First-principles data

GGA-PBEsol run on CoCdF5 in Immm, No. 71 (remark: doubtful: two programs disagree under PBEsol) finished: spin polarisation near the Fermi level = -85.40 %
GGA-PBEsol run on EuHg3, (0001) film, about 8 Å thick (remark: not the ground state) finished: spin polarisation near the Fermi level = 32.51 %, largest spin moment on one atom = 6.933 μB